| Compound | Symmetry | Case | Method | Remark | Result |
|---|---|---|---|---|---|
| hexagonal Sc$_{2}$CrFeC$_{4}$ | P$\bar{6}$m2, No. 187 | double counting: fixed, bands: r2scan, kelvin: 600 | r2SCAN+DMFT at 600 K with a fixed double counting, paramagnetic | - | DMFT-calculated electronic gap of the paramagnet 0.0 eV; largest long-lived local moment along one axis in paramagnetic DMFT 0.68 Bohr magnetons; largest instantaneous local magnetic moment along one axis from DMFT 1.96 Bohr magnetons |
| cubic Rb$_{2}$MgCdF$_{6}$ | Fm$\bar{3}$m, No. 225 | +1% isotropic strain within the (001) plane | PBEsol+D3 | - | average electron effective mass 0.50 m_e |
| Sc3ZnC2 | P63/mmc | - | r2SCAN meta-GGA | - | K$_{0}$ 81 GPa |
| monoclinic Dy$_{2}$Rh$_{3}$Si$_{5}$ | C2/c, No. 15 | - | r2SCAN meta-GGA | - | product of resistivity and electron mean free path along the least favourable axis 44.1 ×10⁻¹⁶ Ω m² |
| SrCu2Si2 | I4/mmm | - | r2SCAN meta-GGA | - | formation energy per atom -0.38 eV atom⁻¹ |
| Ba3Sr3Ag4Te14 | P-3 | - | r2SCAN+rVV10 | - | K$_{0}$ 38 GPa |
| rhombohedral TaNbN$_{3}$ | R$\bar{3}$, No. 148 | - | r2SCAN meta-GGA | - | formation energy per atom -1.12 eV atom⁻¹ |
| Co2AlGe | Fm-3m | (331) surface | r2SCAN meta-GGA | - | surface formation energy 1.82 J m⁻² |
| monoclinic TiMnAuP | Cm, No. 8 | - | r2SCAN+rVV10 | the magnetic order is undecided | net spin moment 0.54 μB per atom |
| orthorhombic InZr$_{3}$N$_{5}$ | Pbam, No. 55 | - | r2SCAN meta-GGA | - | density 6.77 g/cm3; E$_{hull}$ (compound itself excluded from the hull) 121 meV atom⁻¹; E$_{coh}$ per atom 6.13 eV atom⁻¹ |
| tetragonal RhIr$_{2}$InB | P4/mmm, No. 123 | - | r2SCAN meta-GGA | - | Fermi-level density of states 0.52 per eV per atom |
| monoclinic Y$_{6}$Zn$_{4}$InGa | C2/m, No. 12 | - | PET-OMAD-S (machine-learned potential) | - | lowest zone-centre optic mode frequency (negative when imaginary) 64.34 cm⁻¹ |
| Ca2PdAl6 | P-3m1 | - | r2SCAN meta-GGA | - | electric field gradient V$_{zz}$ at Ca 1.55 ×10²¹ V/m²; quadrupole asymmetry parameter for calcium 0.00; Ca quadrupolar coupling constant C$_{Q}$ (absolute value) 1.53 MHz; position of the highest-frequency peak in the calcium NQR spectrum 0.327 MHz; electric field gradient V$_{zz}$ at Pd -2.18 ×10²¹ V/m²; quadrupole asymmetry parameter for palladium 0.00 |
| rock-salt strontium selenide | Fm$\bar{3}$m, No. 225 | -2.4% isotropic strain within the (001) plane | DFT (PBEsol) | - | E$_{strain}$ 14.14 meV atom⁻¹; mean in-plane normal stress in the tension-positive convention -3.321 GPa |
| triclinic C$_{13}$H$_{19}$NO$_{2}$ | P$\bar{1}$, No. 2 | - | r2SCAN+rVV10 | - | average Bader volume of C 8.2 Å3; average Bader volume of H 6.3 Å3; average Bader volume of O 17.4 Å3; average Bader volume of N 13.9 Å3 |
| monoclinic C$_{12}$H$_{6}$S$_{6}$ | C2/c, No. 15 | - | r2SCAN+D3(BJ) | - | density 1.729 g/cm3; mean nearest-neighbour distance 1.320 Å; lattice parameter b 9.916 Å; c-axis lattice parameter 5.520 Å; lattice angle β of the conventional cell 92.58 °; mean first-shell distance ⟨R⟩ for the S site 1.743 Å |
| Na2IrF6 | P-31m | +0.5% biaxial strain in the (0001) plane | MACE-MPA-0 (machine-learned potential) | - | E$_{strain}$ 0.142 meV atom⁻¹; mean in-plane normal stress in the tension-positive convention 0.315 GPa |
| (211)-oriented tetragonal Li$_{5}$Ga$_{2}$SbSe$_{8}$ surface | P$\bar{4}$2m, No. 111 | - | r2SCAN+rVV10 | - | surface formation energy 0.52 J m⁻² |
| CaMnNiP2 | I-4m2 | - | r2SCAN meta-GGA | - | ε′(633 nm) 3.6; optical dielectric constant (imaginary part, 633 nm) 12 |
| (001)-oriented tetragonal BaLaZr$_{3}$Os$_{2}$SnS surface | P4/nmm, No. 129 | - | r2SCAN meta-GGA | - | workfunction 1.36 eV |
| monoclinic Cd$_{2}$As$_{3}$I | C2/c, No. 15 | T = 600 K | r2SCAN+rVV10 | - | lattice thermal conductivity along the a axis 0.86 W/m·K; κ$_{L}$ along b 0.79 W/m·K; lattice thermal conductivity κ$_{l}$ in the c direction 0.75 W/m·K |
| cubic LiBeTiF$_{7}$ | P2$_{1}$3, No. 198 | - | a learned potential, quasi-harmonic to first order, on a structure that the potential relaxed and DFT didn't | - | MLIP-predicted c-axis CTE at 300 K 0.0 ×10⁻⁶ K⁻¹ |
| La3Rh2B2N3 | I4/mmm | - | r2SCAN meta-GGA | - | shear elastic modulus 71.6 GPa; modulus of elasticity in tension 187 GPa; Poisson's coefficient ν 0.31; density 7.61 g/cm3; K 162 GPa; A$_{U}$ 0.37 |
| cubic indium oxide | - | Mg–Mg complex (Mg$_\text{In}$–Mg$_\text{In}$) | HSE06 hybrid DFT | - | transition level ε(0/−2) measured from the VBM 1.66 eV; transition level ε(0/−2) measured down from the CBM 0.94 eV |